Calculated properties

Q: What does PET-OMat-S (machine-learned potential) give for B2 CoTi?
A: The unit cell volume (Z = 1) is 26.52 Å³.

Q: What does LDA give for IrRhAl2 in P4/mmm?
A: The unit cell volume is 52.07 Å³ and the number of atoms in the cell is 4.

Q: What does r2SCAN+U give for BaYNiO4 in P212121?
A: The unit cell volume is 374.9 Å³, the number of formula units Z is 4 and the volume per atom is 13.39 Å³.

Task: estimate the r²SCAN result for Y2NS in R-3m.
Answer: unit cell volume (hexagonal axes, Z = 3) 212.6 Å³

Task: estimate the r²SCAN result for Ba11As4Se5 in Cc.
Answer: unit cell volume 2918 Å³ and number of formula units Z 4

Q: What does r²SCAN give for SrCu2O2 in I41/amd?
A: The unit cell volume is 292.0 Å³ and the number of formula units Z is 4.

Task: estimate the r2SCAN+rVV10 result for Co2AlRh3Se2S6 in R-3m.
Answer: unit cell volume (hexagonal axes) 737.5 Å³, number of formula units Z 3 and volume per atom 17.56 Å³

Task: estimate the PBEsol result for Ti2GaAl3 in R-3m.
Answer: unit cell volume (hexagonal axes) 278.5 Å³, number of formula units Z 3 and volume per atom 15.47 Å³

Q: What does WC give for Cu4Ge in I4/m?
A: The unit cell volume (Z = 2) is 121.2 Å³.

Q: What does LDA give for PbSiC2 in P-4m2?
A: The unit cell volume (4 atoms) is 52.45 Å³.

Task: estimate the r²SCAN result for Ga6Al2As5Sb3 in R3m.
Answer: unit cell volume (hexagonal axes) 1210 Å³, number of formula units Z 3 and volume per atom 25.20 Å³

Task: estimate the r²SCAN result for CuMnF6 in I4/mmm.
Answer: unit cell volume 217.6 Å³, number of formula units Z 2 and volume per atom 13.60 Å³

Q: What does r²SCAN give for CaV4Se8 in F-43m?
A: The unit cell volume is 1193 Å³ and the number of atoms in the cell is 52.

Q: What does r²SCAN give for La4LuSc2AlO12 in P-1?
A: The unit cell volume (20 atoms) is 261.4 Å³.

Q: What does MS-PBEl give for lithium metaaluminate (LiAlO2) in P63/mmc?
A: The unit cell volume (Z = 2) is 78.97 Å³.

Q: What does PET-OMAD-S (machine-learned potential) give for Ta3B4 in Immm?
A: The unit cell volume is 142.8 Å³ and the number of formula units Z is 2.

Task: estimate the rigid-ion Morse (force field) result for zinc zirconate (ZnZrO3) in R3c.
Answer: unit cell volume (hexagonal axes, Z = 6) 346.2 Å³

Q: What does SevenNet-0 (machine-learned potential) give for Ba3O in Cmme (remark: doubtful: it relaxed to a cell whose proportions differ from the given one's by over 8%)?
A: The unit cell volume is 816.2 Å³ and the number of formula units Z is 4.

Task: estimate the r2SCAN+rVV10 result for CuBrCl in Cm.
Answer: unit cell volume 139.0 Å³ and number of atoms in the cell 6

Q: What does r2SCAN+D4 give for Sb2TeSe2 in P-3c1?
A: The unit cell volume (Z = 14) is 2129 Å³.

Q: What does HSE06 give for Li2InRhO4 in P2/m?
A: The unit cell volume (8 atoms) is 80.34 Å³.

Task: estimate the r2SCAN+rVV10 result for Na2PtGe in P63/mmc.
Answer: unit cell volume (Z = 2) 166.0 Å³

Q: What does MACE-MPA-0 (machine-learned potential) give for Sr3TiAl2O9 in P-3m1?
A: The unit cell volume (15 atoms) is 174.9 Å³.

Q: What does r2SCAN+U give for NiMnF4 in P2/c?
A: The unit cell volume (Z = 2) is 142.9 Å³.

Q: What does PBEsol give for PbSiAs2 in R3m?
A: The unit cell volume (hexagonal axes) is 319.2 Å³, the number of formula units Z is 3 and the volume per atom is 26.60 Å³.

Task: estimate the PET-OMat-S (machine-learned potential) result for CuAl2PSe2 in F222.
Answer: unit cell volume (24 atoms) 520.1 Å³

Q: What does PBE give for NbSi4C5 in P3m1?
A: The unit cell volume (10 atoms) is 112.9 Å³ and the volume per atom is 11.29 Å³.

Task: estimate the SevenNet-l3i5 (machine-learned potential) result for fluorite-type stannic oxide in Fm-3m.
Answer: unit cell volume 136.0 Å³ and number of atoms in the cell 12

Q: What does r²SCAN give for SnZn4Se5 in Imm2?
A: The unit cell volume (Z = 2) is 502.4 Å³.

Task: estimate the PET-OMat-S (machine-learned potential) result for BaPbSn2Se6 in P4/mmm.
Answer: unit cell volume 302.5 Å³ and number of formula units Z 1

Task: estimate the r²SCAN result for SrPt3O6 in Cmmm.
Answer: unit cell volume 247.2 Å³, number of formula units Z 2 and volume per atom 12.36 Å³

Task: estimate the r²SCAN result for LiFe6Ge4 in R-3m.
Answer: unit cell volume (hexagonal axes, 33 atoms) 433.6 Å³